Computed values

Crystal & Symmetry & Case & Theory & Remark & Result \\
\hline
ScAlTeO$_6$ & P$\bar{3}$1c, no. 163 & Sb-for-Te substitution, in the growth limit that most favours this defect & r2SCAN with HSE06 band edges & further charges may be stable & formation energy E$_f$ of the defect with charge 0 for a Fermi level at the top of the valence band 1.77 eV; formation energy E$_f$ of the defect with charge -1 for a Fermi level at the top of the valence band 3.10 eV \\
YCuOSe & P4/nmm, no. 129 & N-for-Se substitution, in the growth limit that most favours this defect & r2SCAN with HSE06 band edges & - & formation energy E$_f$ of the defect with charge -1 for a Fermi level at the top of the valence band 4.39 eV \\
Te$_2$O$_3$F$_2$ & P$\bar{1}$, no. 2 & F antisite on the O site, Wyckoff 2i, x = 0.14, y = 0.68, z = 0.07, growth conditions giving the defect its lowest formation energy & r2SCAN+rVV10 with HSE06 band edges & further charges may be stable & formation energy E$_f$ of the defect with charge +1 for a Fermi level at the top of the valence band -2.25 eV; formation energy E$_f$ of the defect with charge 0 for a Fermi level at the top of the valence band 1.27 eV; formation energy E$_f$ of the defect with charge -1 for a Fermi level at the top of the valence band 4.50 eV \\
3R-WSe$_2$ & R3m, no. 160 & Ni-for-W substitution, in the growth limit that most favours this defect & r2SCAN+rVV10 with HSE06 band edges & - & formation energy E$_f$ of the defect with charge +2 for a Fermi level at the top of the valence band 2.58 eV; formation energy E$_f$ of the defect with charge +1 for a Fermi level at the top of the valence band 2.31 eV; formation energy E$_f$ of the defect with charge 0 for a Fermi level at the top of the valence band 2.51 eV; formation energy E$_f$ of the defect with charge -1 for a Fermi level at the top of the valence band 3.17 eV; formation energy E$_f$ of the defect with charge -2 for a Fermi level at the top of the valence band 4.22 eV; formation energy E$_f$ of the defect with charge -3 for a Fermi level at the top of the valence band 5.79 eV \\
K$_2$TeI$_6$ & P2$_1$/c, no. 14 & Ba-for-K substitution, at the chemical potentials of the host's decomposition phases & r2SCAN+rVV10 with HSE06 band edges & further charges may be stable & formation energy E$_f$ of the defect with charge +1 for a Fermi level at the top of the valence band -0.77 eV; formation energy E$_f$ of the defect with charge 0 for a Fermi level at the top of the valence band 0.63 eV; formation energy E$_f$ of the defect with charge -1 for a Fermi level at the top of the valence band 3.02 eV \\
SrZn$_2$Sb$_2$ & P$\bar{3}$m1, no. 164 & vacancy on the Zn sublattice, in the growth limit that most favours this defect & r2SCAN+rVV10 with HSE06 band edges & - & formation energy E$_f$ of the defect with charge 0 for a Fermi level at the top of the valence band 0.92 eV; formation energy E$_f$ of the defect with charge -1 for a Fermi level at the top of the valence band 0.93 eV; formation energy E$_f$ of the defect with charge -2 for a Fermi level at the top of the valence band 0.98 eV \\
LaY$_7$O$_{12}$ & C2/c, no. 15 & Mg-for-La substitution, in the growth limit that most favours this defect & r2SCAN with HSE06 band edges & - & formation energy E$_f$ of the defect with charge +1 for a Fermi level at the top of the valence band 1.74 eV; formation energy E$_f$ of the defect with charge 0 for a Fermi level at the top of the valence band 2.24 eV; formation energy E$_f$ of the defect with charge -1 for a Fermi level at the top of the valence band 3.33 eV \\
tetragonal LaVO4 & I41/amd & F on O's site, in the growth that favours it most & r2SCAN with HSE06 band edges & - & formation energy E$_f$ of the defect with charge +1 for a Fermi level at the top of the valence band -2.37 eV; formation energy E$_f$ of the defect with charge 0 for a Fermi level at the top of the valence band 1.06 eV \\
Ba$_8$Al$_{10}$O$_5$(BO$_3$)$_{12}$ & P$\bar{1}$, no. 2 & vacancy on the B sublattice, Wyckoff 2i, x = 0.07, y = 0.43, z = 0.33, growth conditions giving the defect its lowest formation energy & r2SCAN with HSE06 band edges & further charges may be stable & formation energy E$_f$ of the defect with charge +1 for a Fermi level at the top of the valence band 1.84 eV; formation energy E$_f$ of the defect with charge 0 for a Fermi level at the top of the valence band 4.44 eV; formation energy E$_f$ of the defect with charge -1 for a Fermi level at the top of the valence band 6.89 eV; formation energy E$_f$ of the defect with charge -2 for a Fermi level at the top of the valence band 10.10 eV; formation energy E$_f$ of the defect with charge -3 for a Fermi level at the top of the valence band 13.94 eV \\
CuGePS & R3m, no. 160 & O-for-P substitution, in the growth limit that most favours this defect & r2SCAN with HSE06 band edges & - & formation energy E$_f$ of the defect with charge -1 for a Fermi level at the top of the valence band 2.71 eV \\
Ga$_4$Sb$_3$As & I$\bar{4}$2m, no. 121 & native As interstitial, in the growth limit that most favours this defect & r2SCAN+rVV10 with HSE06 band edges & - & formation energy E$_f$ of the defect with charge +1 for a Fermi level at the top of the valence band 2.53 eV; formation energy E$_f$ of the defect with charge 0 for a Fermi level at the top of the valence band 3.11 eV; formation energy E$_f$ of the defect with charge -1 for a Fermi level at the top of the valence band 3.48 eV; formation energy E$_f$ of the defect with charge -2 for a Fermi level at the top of the valence band 5.19 eV \\
Bi2Al4O9 & Pbam & O vacancy, site 4g at 0.14 0.07 0, in the growth that favours it most & r2SCAN with HSE06 band edges & further charges may be stable & formation energy E$_f$ of the defect with charge +2 for a Fermi level at the top of the valence band -2.40 eV; formation energy E$_f$ of the defect with charge +1 for a Fermi level at the top of the valence band 0.03 eV; formation energy E$_f$ of the defect with charge 0 for a Fermi level at the top of the valence band 2.71 eV \\